Calculated properties

Calculations on monoclinic TaIrSr2O6 [C2/m, #12] with r²SCAN yield an avg. Bader vol. (Sr) of 15.8 Å3, an avg. Bader vol. (Ir) of 12.8 Å3, an avg. Bader vol. (Ta) of 8.8 Å3 and an avg. Bader vol. (O) of 12.2 Å3.
Calculations on triclinic SeICl [P1, #1] with r2SCAN+rVV10 yield an avg. Bader vol. (Se) of 27.1 Å3, an avg. Bader vol. (I) of 42.4 Å3 and an avg. Bader vol. (Cl) of 32.2 Å3.
With r2SCAN+U, we obtain for triclinic VNb4MgO12 [P1, #1] an avg. Bader vol. (Mg) of 4.8 Å3, an avg. Bader vol. (Nb) of 9.3 Å3, an avg. Bader vol. (V) of 9.4 Å3 and an avg. Bader vol. (O) of 13.8 Å3.
With r2SCAN+U, we obtain for Na9FeMo6O24 [R-3] an avg. Bader vol. (Na) of 8.8 Å3, an avg. Bader vol. (Fe) of 7.5 Å3, an avg. Bader vol. (Mo) of 11.0 Å3 and an avg. Bader vol. (O) of 17.9 Å3.
With r2SCAN+U, we obtain for trigonal InCeSrBr6 [P-31c, #163] an avg. Bader vol. (Sr) of 19.9 Å3, an avg. Bader vol. (Ce) of 21.2 Å3, an avg. Bader vol. (In) of 33.9 Å3 and an avg. Bader vol. (Br) of 45.2 Å3.
Calculations on tetragonal GaAu2Cu5 [I4/mmm, #139] with r²SCAN yield an avg. Bader vol. (Cu) of 11.5 Å3, an avg. Bader vol. (Au) of 18.3 Å3 and an avg. Bader vol. (Ga) of 12.8 Å3.
Calculations on Ce6NbO12 [R-3] with r2SCAN+U yield an avg. Bader vol. (Ce) of 17.5 Å3, an avg. Bader vol. (Nb) of 9.3 Å3 and an avg. Bader vol. (O) of 14.6 Å3.
Calculations on SrPdSbO6 [P312] with r²SCAN yield an avg. Bader vol. (Sr) of 17.7 Å3, an avg. Bader vol. (Pd) of 10.6 Å3, an avg. Bader vol. (Sb) of 9.2 Å3 and an avg. Bader vol. (O) of 15.1 Å3.
Calculations on tetragonal Rh2ScSi3 [I4/mmm, #139] with r²SCAN yield an avg. Bader vol. (Sc) of 11.3 Å3, an avg. Bader vol. (Rh) of 20.8 Å3 and an avg. Bader vol. (Si) of 14.2 Å3.
With r²SCAN, we obtain for ErSi2 [P6/mmm] an avg. Bader vol. (Er) of 15.7 Å3 and an avg. Bader vol. (Si) of 19.9 Å3.
With r²SCAN, we obtain for cubic YbKCs2F6 [Fm-3m, #225] an avg. Bader vol. (Cs) of 36.3 Å3, an avg. Bader vol. (K) of 18.1 Å3, an avg. Bader vol. (Yb) of 11.9 Å3 and an avg. Bader vol. (F) of 17.3 Å3.
Calculations on tetragonal RuFeO4 [I41md, #109] with r2SCAN+U yield an avg. Bader vol. (Fe) of 7.5 Å3, an avg. Bader vol. (Ru) of 9.8 Å3 and an avg. Bader vol. (O) of 11.5 Å3.
With r²SCAN, we obtain for Mn3Cr9S16 [R3m] an avg. Bader vol. (Mn) of 13.9 Å3, an avg. Bader vol. (Cr) of 10.2 Å3 and an avg. Bader vol. (S) of 23.9 Å3.
Calculations on Ta2NiTe7 [C2/m] with r2SCAN+rVV10 yield an avg. Bader vol. (Ni) of 12.8 Å3, an avg. Bader vol. (Ta) of 15.1 Å3 and an avg. Bader vol. (Te) of 32.4 Å3.
Calculations on Ba2ScMg2Bi4 [C2/m] with r2SCAN+rVV10 yield an avg. Bader vol. (Ba) of 29.6 Å3, an avg. Bader vol. (Sc) of 14.1 Å3, an avg. Bader vol. (Mg) of 7.8 Å3 and an avg. Bader vol. (Bi) of 50.6 Å3.
Calculations on tetragonal Mo5W4Nb [P4/mmm, #123] with r²SCAN yield an avg. Bader vol. (Nb) of 14.6 Å3, an avg. Bader vol. (W) of 16.7 Å3 and an avg. Bader vol. (Mo) of 15.6 Å3.
Calculations on tetragonal Pd7HfSb2 [I4/mmm, #139] with r²SCAN yield an avg. Bader vol. (Hf) of 12.4 Å3, an avg. Bader vol. (Pd) of 18.1 Å3 and an avg. Bader vol. (Sb) of 19.9 Å3.
Calculations on tetragonal BiRh2Ca5 [I4/mcm, #140] with r²SCAN yield an avg. Bader vol. (Ca) of 16.6 Å3, an avg. Bader vol. (Rh) of 38.3 Å3 and an avg. Bader vol. (Bi) of 61.0 Å3.
With r2SCAN+rVV10, we obtain for rhombohedral ZrSc3Cs3Te8 [R-3m, #166] an avg. Bader vol. (Cs) of 38.8 Å3, an avg. Bader vol. (Sc) of 11.9 Å3, an avg. Bader vol. (Zr) of 15.4 Å3 and an avg. Bader vol. (Te) of 45.8 Å3.
Calculations on Y2MgPd3 [P-3m1] with r²SCAN yield an avg. Bader vol. (Y) of 14.9 Å3, an avg. Bader vol. (Mg) of 6.6 Å3 and an avg. Bader vol. (Pd) of 27.5 Å3.
With r2SCAN+rVV10, we obtain for B2 calcium telluride an avg. Bader vol. (Ca) of 15.3 Å3 and an avg. Bader vol. (Te) of 43.9 Å3.
Calculations on trigonal WV2CsO8 [P-3m1, #164] with r2SCAN+U yield an avg. Bader vol. (Cs) of 36.1 Å3, an avg. Bader vol. (V) of 8.0 Å3, an avg. Bader vol. (W) of 9.1 Å3 and an avg. Bader vol. (O) of 17.6 Å3.
With r2SCAN+U, we obtain for KNa2BaFeTi3Si4O18 [P1] an avg. Bader vol. (K) of 17.9 Å3, an avg. Bader vol. (Na) of 8.4 Å3, an avg. Bader vol. (Ba) of 23.0 Å3, an avg. Bader vol. (Fe) of 8.1 Å3, an avg. Bader vol. (Ti) of 7.5 Å3 and an avg. Bader vol. (Si) of 2.8 Å3.
Calculations on hexagonal CaSb [P-62m, #189] with r2SCAN+rVV10 yield an avg. Bader vol. (Ca) of 15.7 Å3 and an avg. Bader vol. (Sb) of 48.6 Å3.